[r2SCAN+rVV10] P41212 SiO2(101) on P63mc GaN(11-20), fit 2: shortest distance across the interface = 1.75 Å
[r2SCAN] ZnGeTeO6 [P312]: κL along the highest-κ direction at room temperature (r2SCAN, BTE) = 8.81 W/m-K, phonon thermal conductivity divided by linear expansion coefficient at room temperature from r2SCAN = 0.86 MW/m